DFT results

AlBAsSb in Pmm2 / DFT-HSE06 (remark: doubtful: it includes the strain energy of another functional's geometry) / formation enthalpy 0.1 eV atom⁻¹
rubidium silver hafnium selenide Rb2Ag2HfSe4 in C222, neutral hafnium vacancy, under hafnium-rich conditions / r²SCAN+rVV10 / ΔE_f 6.6 eV
Ba-Pd-Al compound BaPdAl9 in P63/mmc / DFT-r2SCAN / interband ε_2 at 0.5 eV 74 / interband ε_2 at 0.75 eV 74 / interband ε_2 at 1 eV 65 / interband ε_2 at 1.25 eV 53 / interband ε_2 at 1.5 eV 41 / interband ε_2 at 2 eV 34
Zr-Cu-Pb compound ZrCu2Pb2 in I4/mmm, at the lattice parameters of ZrCu2Ge2 / DFT-HSE06 (remark: without LO-TO splitting) / highest-frequency Γ mode without LO–TO splitting 297 cm-1